| Crystal | Space group | Method | Cell volume [Å³] | Number of atoms in the cell |
|---|---|---|---|---|
| Ti$_{2}$TaRe | I4/mmm, #139 | r2SCAN | 257.6 | 16 |